DFT results

CeNi3Al6 (P6/mmm, hexagonal) by r2SCAN meta-GGA => unit-cell volume (Z = 1) 151.0 Å³
BaSr3Mg2Sb2As2 (Cm, monoclinic) by HSE06 hybrid DFT => unit-cell volume 651.6 Å³, number of atoms in the cell 20, volume per atom 32.58 Å³
Ta2CuAl (I4/mmm, tetragonal) by r2SCAN meta-GGA => unit-cell volume 125.0 Å³, number of atoms in the cell 8
Mg14ZnSn (P-6m2, hexagonal) by r2SCAN meta-GGA => unit-cell volume (Z = 1) 350.2 Å³
HfSbTe4 (C2/m) by r2SCAN+D3(BJ) => unit-cell volume 382.9 Å³, number of atoms in the cell 12
Tl4HgBr6 (Im-3m, cubic) by r2SCAN+rVV10 => unit-cell volume (22 atoms) 797.9 Å³
TiW (Pm-3m, cubic) by r2SCAN meta-GGA => unit-cell volume (2 atoms) 31.82 Å³
WCl6 (P-31m, trigonal) by rev-vdW-DF2 => unit-cell volume (Z = 1) 175.7 Å³
In4P3As (Amm2, orthorhombic) by vdW-DF-cx => unit-cell volume 430.1 Å³, number of formula units Z 2
Sc6ZnAl5 (Cmmm, orthorhombic) by GGA-PBEsol => unit-cell volume (Z = 2) 447.0 Å³
KNaAgBi (P21/c) by r2SCAN+rVV10 => unit-cell volume 468.2 Å³, number of atoms in the cell 16
W2Cu (P-3m1, trigonal) by EAM (force field) => unit-cell volume (Z = 1) 45.87 Å³
C3Si5 (Amm2, orthorhombic) by GGA-PBEsol => unit-cell volume (16 atoms) 195.6 Å³, volume per atom 12.22 Å³
HfZr (P-6m2, hexagonal) by r2SCAN meta-GGA => unit-cell volume 45.84 Å³, number of formula units Z 1
ScInAl2N4 (Pm, monoclinic) by PET-MAD-S 1.6 (machine-learned potential) => unit-cell volume 99.60 Å³, number of formula units Z 1
Ag2Al2SeS3 (C2, monoclinic) by GGA-PBEsol => unit-cell volume 343.3 Å³, number of formula units Z 2